SmMo6S8 [R-3] by DFT (r2SCAN) -> atomic volume 18 Å³ per atom
Mn-Pd-Sn compound Mn₂Pd₈Sn [#12] by DFT (r2SCAN) -> maximum sphere-projected spin moment 4.16 Bohr magnetons